DFT results

r2SCAN+rVV10 with HSE06 band edges predicts that a F atom occupying a S lattice site (FS) in CdHgSeS [#160] (optimal growth conditions for forming the defect) has a defect formation energy at mid-gap of 0.84 eV.
r2SCAN with HSE06 band edges predicts that the H interstitial (H_i) in TaCoSr2O6 [#225] (optimal growth conditions for forming the defect) has a defect formation energy at mid-gap of 0.84 eV.
r2SCAN with HSE06 band edges gives a N atom occupying an O lattice site (NO) in Y2O4 [#12] (4i site at (0.41, 0, 0.56), in equilibrium with the host's decomposition products) a defect formation energy at mid-gap of 4.11 eV.
r2SCAN with HSE06 band edges gives N on O's site in SrZn2O3 [Immm] (site 4j at 0.5 0 0.2, in the growth that favours it most) a defect formation energy at mid-gap of 2.19 eV.